compound; space group; theory; result
CoGeO4Zn; No. 91; r²SCAN+U; "first-neighbor distance r(Ge–O) 1.87 angstrom; first-neighbor distance r(Co–O) 1.98 angstrom; first-neighbor distance r(Zn–O) 2.04 angstrom"
PdPtRh; No. 59; r²SCAN; "first-neighbor distance r(Rh–Pt) 2.68 angstrom; first-neighbor distance r(Pd–Pd) 2.73 angstrom"
La3IrAu; P-1; r²SCAN; "first-neighbor distance r(La–Ir) 2.88 angstrom; first-neighbor distance r(La–Au) 3.09 angstrom"
Bi2F4S; No. 136; r²SCAN; "first-neighbor distance r(Bi–F) 2.40 angstrom; first-neighbor distance r(Bi–S) 2.93 angstrom"
Ca3Se4Y; No. 65; r²SCAN+rVV10; "first-neighbor distance r(Y–Se) 2.89 angstrom; first-neighbor distance r(Ca–Se) 2.92 angstrom"
LaSi3Ti; No. 194; r²SCAN; "first-neighbor distance r(Si–Si) 2.42 angstrom; first-neighbor distance r(Ti–Si) 2.61 angstrom; first-neighbor distance r(La–Si) 3.10 angstrom"
Ir2La3Si4; No. 12; r²SCAN; "first-neighbor distance r(Ir–Si) 2.36 angstrom; first-neighbor distance r(La–Si) 3.17 angstrom; first-neighbor distance r(La–Ir) 3.18 angstrom"
Br6CoSn; No. 15; r²SCAN+U+rVV10; "first-neighbor distance r(Co–Br) 2.60 angstrom; first-neighbor distance r(Sn–Br) 2.62 angstrom"
Sc2Pd5Ga; Pbam; r²SCAN; "first-neighbor distance r(Pd–Ga) 2.60 angstrom; first-neighbor distance r(Sc–Pd) 2.74 angstrom"
BiCaMn2O6; No. 31; r²SCAN+U; "first-neighbor distance r(Mn–O) 1.95 angstrom; first-neighbor distance r(Bi–O) 2.34 angstrom; first-neighbor distance r(Ca–O) 2.35 angstrom"
Ca3In3PtSn2; No. 189; r²SCAN; "first-neighbor distance r(Pt–In) 2.88 angstrom; first-neighbor distance r(In–Sn) 2.98 angstrom; first-neighbor distance r(Ca–Pt) 3.06 angstrom"
AgGa4InTe8; No. 5; r²SCAN+rVV10; "first-neighbor distance r(Ga–Te) 2.58 angstrom; first-neighbor distance r(Ag–Te) 2.75 angstrom; first-neighbor distance r(In–Te) 2.81 angstrom"